DFT results

formula  symmetry  method  result
Ra3Ba4O2(O2)5  I4/mmm, #139  HSE06  volume of the conventional unit cell (38 atoms) 695.0 Å³
PbSnSTe  R3m, #160  LDA  unit cell volume (hexagonal axes) 327.7 Å³; number of formula units Z 3
ordered NbMnNiAl0.25Ga0.75  P-43m, #215  PBEsol  cell volume V 206.9 Å³; number of atoms in the cell 16
tin disulfide  I-42d, #122  SevenNet-0 (machine-learned potential)  unit-cell volume (12 atoms) 367.9 Å³; volume per atom 30.66 Å³